Computed values

* Nb3W2 (Fmmm): r²SCAN unit cell volume 340.9 Å³, number of formula units Z 4
* diamond (C): GGA-PBEsol unit cell volume (8 atoms) 44.99 Å³
* orthorhombic Ga3PAs2 (Imm2): GGA-PBEsol unit cell volume (Z = 2) 261.2 Å³
* monoclinic At2I (C2): DFT-LDA unit cell volume (12 atoms) 515.5 Å³